Simulation summary

## two-layer BiOBr
r²SCAN+rVV10 results
remark: this method failed a lab check: normal stiffness
out-of-plane interlayer stiffness: 40.4 GPa/nm